First-principles data

La5AgTe4 [Immm] by HSE06 -> computed bandgap 0.00 eV
Na6OTe2 [Fm-3m] by PBEsol -> Voigt–Reuss–Hill shear modulus 11.22 GPa, Young's modulus (Voigt–Reuss–Hill average) 28.36 GPa, C11 39.99 GPa, C12 10.02 GPa, C44 9.23 GPa
P63/mmc Sm(0001) on R-3c GaF3(0001) by r2SCAN+rVV10 (remark: this method failed a lab check: work of separation) -> work per unit area to separate the interface into two free surfaces 3.55 J/m2
Pb3Zn2Se5 [R3m], +1% biaxial strain in the (0001) plane by HSE06 -> computed bandgap 1.27 eV